{"formula": "alpha-quartz silicon dioxide", "sg": "P3221", "case": "oxygen self-interstitial complexed with an oxygen self-interstitial", "xc": "PBE0", "remark": "O_i–O_i(-3) is lower with its parts further apart; O_i–O_i(-3) may not be converged", "binding energy (positive if they attract) (O_i(-2) + O_i(-1) → O_i–O_i(-3)) [eV]": -1.73}
{"formula": "monoclinic zirconium oxide", "case": "aluminum at the zirconium position complexed with strontium at the zirconium position", "xc": "DFT-r2SCAN", "binding energy (positive if they attract) (Al_Zr(-1) + Sr_Zr(-2) → Al_Zr–Sr_Zr(-3)) [eV]": 0.25}
{"formula": "rhombohedral lanthanum aluminum oxide", "sg": "R-3c", "case": "nitrogen at the oxygen position complexed with the oxygen vacancy", "xc": "DFT-HSE06", "remark": "N_O–v_O(+5) may not be converged", "binding energy (positive if they attract) (N_O(+3) + v_O(+2) → N_O–v_O(+5)) [eV]": -0.48}
{"formula": "alpha-aluminium oxide", "sg": "R-3c", "case": "chlorine at the oxygen position complexed with yttrium at the aluminum position", "xc": "DFT-HSE06", "binding energy (positive if they attract) (Cl_O(+1) + Y_Al(+1) → Cl_O–Y_Al(+2)) [eV]": 0.33, "binding energy (positive if they attract) (Cl_O(+1) + Y_Al(0) → Cl_O–Y_Al(+1)) [eV]": 0.46}
{"formula": "HfZrO4", "sg": "Pc", "case": "La on Zr's site next to Si on Hf's site, an ordered alloy", "xc": "DFT-HSE06", "remark": "some electrons of Si_Hf(-2) may be the host's own", "binding energy (positive if they attract) (Fermi level at the conduction band's bottom) [eV]": -0.48}
{"formula": "zinc blende ZnSe", "sg": "F-43m", "case": "aluminum at the zinc position complexed with a hydrogen interstitial defect", "xc": "DFT-HSE06", "binding energy (positive if they attract) (Al_Zn(+1) + H_i(+1) → Al_Zn–H_i(+2)) [eV]": -0.49, "binding energy (positive if they attract) (Al_Zn(+1) + H_i(-1) → Al_Zn–H_i(0)) [eV]": 1.05}
{"formula": "wurtzite AlN", "sg": "P63mc", "case": "B on Al's site next to Li on Al's site", "xc": "DFT-r2SCAN", "remark": "the host may rearrange around B_Al–Li_Al(+2)", "binding energy (positive if they attract) (B_Al(+1) + Li_Al(+1) → B_Al–Li_Al(+2)) [eV]": -0.01}
{"formula": "hexagonal germanium oxide", "case": "hafnium at the germanium position complexed with yttrium at the germanium position", "xc": "PBE0", "remark": "Hf_Ge–Y_Ge(-1) is lower with its parts further apart; Y_Ge can rearrange into a lower defect", "binding energy (positive if they attract) (Hf_Ge(0) + Y_Ge(-1) → Hf_Ge–Y_Ge(-1)) [eV]": -0.23}
{"formula": "wurtzite GaN", "sg": "P63mc", "case": "Fe on Ga's site next to P on N's site", "xc": "DFT-r2SCAN", "binding energy (positive if they attract) (Fe_Ga(0) + P_N(+1) → Fe_Ga–P_N(+1)) [eV]": 1.02, "binding energy (positive if they attract) (Fe_Ga(0) + P_N(0) → Fe_Ga–P_N(0)) [eV]": 0.19, "binding energy (positive if they attract) (Fe_Ga(-1) + P_N(0) → Fe_Ga–P_N(-1)) [eV]": 0.41}
{"formula": "zinc blende gallium(III) arsenide", "sg": "F-43m", "case": "copper at the gallium position complexed with oxygen at the arsenic position", "xc": "DFT-HSE06", "remark": "the host may rearrange around O_As(-1)", "binding energy (positive if they attract) (Fermi level at the conduction band's bottom) [eV]": 0.52}
{"formula": "beta-trisilicon tetranitride", "sg": "P63/m", "case": "hydrogen interstitial defect complexed with an oxygen interstitial defect", "xc": "DFT-HSE06", "remark": "the host may rearrange around H_i–O_i(-1); the host may rearrange around O_i(-2)", "binding energy (positive if they attract) (H_i(+1) + O_i(-2) → H_i–O_i(-1)) [eV]": 2.92}
{"formula": "hafnium dioxide", "sg": "Pca21", "case": "tantalum at the hafnium position complexed with yttrium at the hafnium position", "xc": "DFT-HSE06", "binding energy (positive if they attract) (Fermi level at mid-gap) [eV]": 0.28, "binding energy (positive if they attract) (between neutral defects) [eV]": 4.35}
{"formula": "zirconium orthosilicate", "sg": "I41/amd", "case": "fluorine at the oxygen position complexed with the oxygen vacancy", "xc": "PBE0", "binding energy (positive if they attract) (F_O(+1) + v_O(+2) → F_O–v_O(+3)) [eV]": 0.33, "binding energy (positive if they attract) (F_O(+1) + v_O(0) → F_O–v_O(+1)) [eV]": 0.44}
{"formula": "rutile stannic oxide", "case": "nitrogen at the oxygen position complexed with antimony at the tin position", "xc": "DFT-HSE06", "binding energy (positive if they attract) (N_O(0) + Sb_Sn(+1) → N_O–Sb_Sn(+1)) [eV]": 0.09, "binding energy (positive if they attract) (N_O(-1) + Sb_Sn(+1) → N_O–Sb_Sn(0)) [eV]": 0.82}
{"formula": "zinc blende carborundum", "case": "antisite carbon on the silicon sublattice complexed with phosphorus at the silicon position", "xc": "DFT-r2SCAN", "binding energy (positive if they attract) (C_Si(0) + P_Si(+1) → C_Si–P_Si(+1)) [eV]": 0.01}
{"formula": "hexagonal lanthanum(III) oxide", "sg": "P-3m1", "case": "zirconium at the lanthanum position complexed with a hydrogen interstitial defect", "xc": "DFT-r2SCAN", "binding energy (positive if they attract) (Zr_La(+1) + H_i(+1) → Zr_La–H_i(+2)) [eV]": 0.38, "binding energy (positive if they attract) (Zr_La(+1) + H_i(-1) → Zr_La–H_i(0)) [eV]": 0.30, "binding energy (positive if they attract) (Zr_La(-1) + H_i(-1) → Zr_La–H_i(-2)) [eV]": 0.20}